wurtzite zinc(II) oxide, pair made of Li replacing Zn and a vacant O site
functional: DFT-r2SCAN
metastable donor level (+1/0) above E_v: 1.47 eV
metastable acceptor level (0/-1) above E_v: 0.99 eV

Mo2TiSe3Te3 (P3m1, #156), on the lattice of Zr2TiSe3Te3
functional: r²SCAN+rVV10
D(E) averaged from about 0.2 eV below to about 0.2 eV above E_F: 0.606 states/eV per atom